With r2SCAN+U, we obtain for Ni2Te3O8 (C2/c) an electron DOS effective mass of 4.7 mₑ, a conduction-band effective DOS at 300 K of 2.6e+20 per cm³, a splitting between the lowest CB and the next like-spin CB of 0.00 eV, a hole eff. mass of 4.6 mₑ, a DOS effective mass m*_DOS (holes) of 3.7 mₑ and an effective density of states for holes at T = 300 K of 1.8e+20 per cm³.